According to r2SCAN, Li4O(O2) (Pm) has a net magnetic moment of 0.0 μB per atom.